PET-OMat-S (machine-learned potential) gives SrC2-I a volume of the conventional unit cell (6 atoms) of 115.5 Å³.
r2SCAN predicts that CdZn2MgS2Se2 in Pm has a volume of the unit cell of 186.8 Å³ and a number of formula units Z of 1.
r2SCAN+rVV10 gives CaTa2O7H2 in Amm2 a unit cell volume (24 atoms) of 292.8 Å³.
r2SCAN predicts that CuAu-ordered CuGaS2 in P-4m2 (remark: doubtful: two programs disagree under PBEsol) has a cell volume V of 74.23 Å³ and a number of atoms in the cell of 4.